DFT results

When KPbBr3 (space group R-3c) is calculated with HSE06, the unit cell volume (hexagonal axes, 30 atoms) is 1165 Å³ and the volume per atom is 38.82 Å³.